Computed values

crystal; symmetry; case; functional; remark; result
Eu₂CdAs₂; Cmc2₁; -; r²SCAN+rVV10; -; "cadmium electric field gradient (V_zz) 5.30 ×10²¹ V/m²; Cd quadrupolar asymmetry parameter η_Q 0.62"
Ca₂ZrO₄; Pbam; vacancy on the Ca sublattice; r²SCAN with HSE06 band edges; further charges may be stable; "E_ZPL (electron capture, initial charge -1) 4.27 eV; reorganisation energy λ for electron capture by a centre of charge -1 1.19 eV; avg. phonon energy (e⁻ capture at q = -1) 52 meV; Huang–Rhys factor S (lower bound, electron capture, q = -1) 23.0; classical barrier for electron capture by multiphonon emission at a center of charge -1 1.98 eV; luminescence peak if a centre of charge -1 captures an electron radiatively 3.07 eV"
ScNi₆Zn₆; Immm; -; r2SCAN; -; worst-axis resistivity scaling figure of merit ρ_0 × λ 22.5 ×10⁻¹⁶ Ω m²
Rb₂BaSnTe₄; I4̄2m; -; r²SCAN+rVV10; -; "per-atom electron population of the occupied Sn(5p) states 2.3; per-atom electron population of the occupied Te(5s) states 1.8; mean energy of the filled tellurium 5s states measured from the valence band edge -9.91 eV; per-atom electron population of the occupied Te(5p) states 4.9; mean energy of the filled tellurium 5p states measured from the valence band edge -1.19 eV"